DFT results

HfPtZn$_{11}$ in C2/m, #12; DFT-r2SCAN; Fermi-level DOS projected onto Hf 5d orbitals (per eV per Hf atom) 1.05; Fermi-level DOS projected onto Pt 5d orbitals (per eV per Pt atom) 0.25; Fermi-level DOS projected onto Zn 3d orbitals (per eV per Zn atom) 0.008
Y3BiSe2 in P-3m1; r2SCAN+rVV10; wavelength of the dip in reflectivity 480 nm; reflectivity at the dip 25 %
γ-ZrH in P42/mmc; DFT-r2SCAN; ε″ (interband, 3 eV) 14; ε″ (interband, 5 eV) 5.5
Zr$_{2}$AgAuZn$_{2}$ in P$\bar{6}$m2, #187, at 5 GPa; HISS (remark: without LO-TO splitting); ω$_{max}$(Γ) 255 cm^-1
Zr$_{2}$O in Pnnm, #58; DFT-r2SCAN; net spin moment 0.0 μ_B/atom
C14H14Cl2CuN2O2 in P-1; r2SCAN+rVV10; effective density of states in the valence band at 300 K 1e+21 cm^-3; energy offset ΔE to the next same-spin valence band 0.43 eV; E$_{VBM}$ − E$_{VBM}$(opposite spin) 0.04 eV
VMoGaC in P6$_{3}$mc, #186; DFT-r2SCAN; wavelength of the dip in reflectivity 650 nm; reflectivity at the dip 42 %
Y$_{3}$MnAu$_{5}$ in R$\bar{3}$, #148; DFT-r2SCAN; D(E$_{F}$) with spin-orbit interaction 0.55 per eV per atom